According to HSE06, B on C's site next to Sc on Si's site in 4H-SiC [P63mc] (remark: B_C–Sc_Si(+3) can rearrange into a lower defect; B_C–Sc_Si(+3) has rearranged away from the named sites; B_C–Sc_Si can rearrange into a lower defect) has a defect magnetic moment μ in the q = +3 state of 1 Bohr magnetons.
At the HSE06 level, an indium vacancy adjacent to substitutional titanium on the indium site in bixbyite In$_2$O$_3$ (remark: the host may rearrange around Ti_In–v_In(+1)) shows a defect magnetic moment μ in the q = +1 state of 1 Bohr magnetons.
At the HSE06 level, substitutional fluorine on the oxygen site adjacent to substitutional fluorine on the oxygen site in orthorhombic Si$_2$N$_2$O [Cmc2$_1$] shows a defect magnetic moment μ in the q = +2 state of 0 Bohr magnetons, a defect magnetic moment μ in the q = 0 state of 0 Bohr magnetons and a defect magnetic moment μ in the q = -2 state of 0 Bohr magnetons.
According to HSE06, C on O's site next to Ti on Hf's site in monoclinic HfO2 [P21/c] (remark: some electrons of C_O–Ti_Hf(-3) may be the host's own) has a defect magnetic moment μ in the q = -3 state of 1 Bohr magnetons.
According to HSE06, an oxygen–germanium divacancy in alpha-quartz GeO$_2$ (remark: the host may rearrange around v_Ge–v_O(-4); v_Ge–v_O(-4) may not be converged; v_Ge–v_O can rearrange into a lower defect) has a defect magnetic moment μ in the q = -4 state of 0 Bohr magnetons.
At the HSE06 level, interstitial gallium adjacent to substitutional carbon on the oxygen site in beta-Ga$_2$O$_3$ [C2/m] (remark: C_O–Ga_i(+6) may not be converged) shows a defect magnetic moment μ in the q = +6 state of 1 Bohr magnetons.
At the HSE06 level, a vacancy of O next to a vacancy of O in anatase TiO2 [I41/amd] shows a defect magnetic moment μ in the q = +4 state of 0 Bohr magnetons.
At the HSE06 level, substitutional silicon on the gallium site adjacent to substitutional indium on the gallium site in zinc-blende GaAs shows a defect magnetic moment μ in the q = +1 state of 0 Bohr magnetons.
At the HSE06 level, Ca on Y's site next to a vacancy of Y in cubic Y2O3 [Ia-3] (remark: the host may rearrange around Ca_Y–v_Y(+1); another spin is within 0.1 eV) shows a defect magnetic moment μ in the q = +1 state of 3 Bohr magnetons.
At the HSE06 level, C on N's site next to Hf on Al's site in wurtzite AlN [P63mc] shows a defect magnetic moment μ in the q = +3 state of 1 Bohr magnetons, a defect magnetic moment μ in the q = +1 state of 1 Bohr magnetons, a defect magnetic moment μ in the q = 0 state of 0 Bohr magnetons and a defect magnetic moment μ in the q = -1 state of 1 Bohr magnetons.